First-principles data

Cr3NiAs4 (space group P2/m, no. 10) | r²SCAN | Cr-3d N(E_F) per eV per Cr atom: 0.26 | Ni-3d N(E_F) per eV per Ni atom: 0.25 | As-4s N(E_F) per eV per As atom: 0.017 | As-4p N(E_F) per eV per As atom: 0.22
LaHfN2 (space group R-3m) | r²SCAN | reflection dip wavelength λ_dip: 570 nm | reflectance at the dip: 12 %
La5AgTe8 (space group I-4, no. 82) | r²SCAN+rVV10 | Ag–Te nearest-neighbor distance: 3.09 Å | La–Te nearest-neighbor distance: 3.20 Å
amorphous Ge31S36Te33 | r²SCAN+rVV10 (remark: a learned potential made the glass; this method failed its lab check; its conductivities tend to be low) | thermal conductivity at 100 K from Allen-Feldman theory: 0.127 W/(m·K) | thermal conductivity at 150 K from Allen-Feldman theory: 0.136 W/(m·K) | thermal conductivity at 200 K from Allen-Feldman theory: 0.141 W/(m·K) | thermal conductivity at 250 K from Allen-Feldman theory: 0.143 W/(m·K) | thermal conductivity at 400 K from Allen-Feldman theory: 0.146 W/(m·K) | thermal conductivity at 500 K from Allen-Feldman theory: 0.147 W/(m·K)
Zn2Ge (space group Fm-3m) | WC | calculated band gap: 0.00 eV
Ti2MnIr (space group Pm, no. 6) | r²SCAN | density: 9.34 g/cc | energy relative to the most stable decomposition products: 219 meV/atom | cohesive energy E_c: 5.39 eV/atom | density of states at the Fermi level: 0.96 per eV per atom
CdMn3Cl8 (space group R-3m, no. 166) | r²SCAN+U+rVV10 | Cd 4d PDOS per atom integrated over occupied states: 10 | band center ε_4d − E_VBM of occupied Cd states: -7.25 eV | Mn 3d PDOS per atom integrated over occupied states: 5.2 | band center ε_3d − E_VBM of occupied Mn states: -2.75 eV | Cl 3p PDOS per atom integrated over occupied states: 5.6 | band center ε_3p − E_VBM of occupied Cl states: -2.45 eV
MgAg2GeS4 (space group I-4, no. 82) | PET-MAD-S 1.6 (machine-learned potential) (remark: without LO-TO splitting) | highest optical phonon frequency at Γ: 362 cm⁻¹